DFT results

At the PET-OMat-S (machine-learned potential) level, YNiPb3 (space group Cmmm) shows a conventional cell volume (Z = 4) of 532.3 Å³.
According to r2SCAN, Ti2MnSi3 (space group P63/mmc) has a conventional cell volume of 156.7 Å³ and a number of atoms in the cell of 12.
According to r2SCAN, TaCo<sub>3</sub> (space group No. 194) has a conventional cell volume (8 atoms) of 95.36 Å³.
At the AM05 level, Ba3CaSbTe2Cl (space group Immm) shows a conventional cell volume (16 atoms) of 618.8 Å³.
According to PBEsol, MnFe8Pd2Ni (space group Pmm2) (remark: doubtful) has a conventional cell volume (12 atoms) of 139.3 Å³.
At the HSE06 level, HgZn2Se2Te (space group P3m1) shows a conventional cell volume (6 atoms) of 162.5 Å³ and a volume per atom of 27.08 Å³.
According to r2SCAN, Ba2Pt5Au12 (space group R-3m) has a conventional cell volume (hexagonal axes, 57 atoms) of 1115 Å³ and a volume per atom of 19.57 Å³.
According to PET-OMAD-S (machine-learned potential), Ba2NH (space group R-3m) has a conventional cell volume (hexagonal axes) of 278.2 Å³ and a number of formula units Z of 3.
According to MACE-MPA-0 (machine-learned potential), TiPd<sub>3</sub> (space group No. 139) has a conventional cell volume (8 atoms) of 121.5 Å³.
At the r²SCAN+rVV10 level, cubic TiS<sub>2</sub> shows a conventional cell volume of 926.4 Å³ and a number of atoms in the cell of 48.
At the PBE+D3(BJ) level, GeP (space group No. 12) shows a conventional cell volume (24 atoms) of 473.4 Å³.
According to r2SCAN, YHf<sub>3</sub>N (space group No. 31) has a conventional cell volume (10 atoms) of 201.1 Å³.
According to rev-vdW-DF2, mixed-valence perovskite CsAuBr3 has a conventional cell volume (Z = 4) of 675.2 Å³.
According to r2SCAN, RbBa<sub>3</sub>O<sub>3</sub> (space group No. 139) has a conventional cell volume of 904.7 Å³, a number of atoms in the cell of 28 and a volume per atom of 32.31 Å³.
According to PBEsol, SiGe (space group No. 156) has a conventional cell volume of 171.6 Å³, a number of formula units Z of 4 and a volume per atom of 21.45 Å³.
According to vdW-DF3-opt2, InGaPSb (space group P2221) has a conventional cell volume of 219.3 Å³, a number of formula units Z of 2 and a volume per atom of 27.41 Å³.
At the r2SCAN level, Na<sub>2</sub>W<sub>2</sub>O<sub>7</sub> (space group No. 36) shows a conventional cell volume (44 atoms) of 552.6 Å³.
According to r2SCAN, Zn3As2P4 (space group P-43m) has a conventional cell volume (Z = 1) of 182.8 Å³ and a volume per atom of 20.31 Å³.
According to PBE+D3, zinc-blende InP (space group No. 216) has a conventional cell volume of 210.9 Å³ and a number of atoms in the cell of 8.
According to PBEsol, BaNiGe3 (space group I4mm) has a conventional cell volume (10 atoms) of 196.4 Å³.
At the r2SCAN level, tetracalcium phosphate (Ca<sub>4</sub>O(PO<sub>4</sub>)<sub>2</sub>) shows a conventional cell volume of 788.4 Å³, a number of atoms in the cell of 60 and a volume per atom of 13.14 Å³.
At the r2SCAN level, NbWB (space group No. 63) shows a conventional cell volume of 154.9 Å³ and a number of atoms in the cell of 12.
At the PBE level, calcite-type FeBO<sub>3</sub> (space group No. 167) (remark: not the ground state) shows a conventional cell volume (hexagonal axes) of 280.3 Å³, a number of formula units Z of 6 and a volume per atom of 9.344 Å³.
According to r²SCAN+rVV10, Hf<sub>4</sub>NbTe<sub>2</sub> (space group No. 139) has a conventional cell volume (Z = 2) of 330.0 Å³.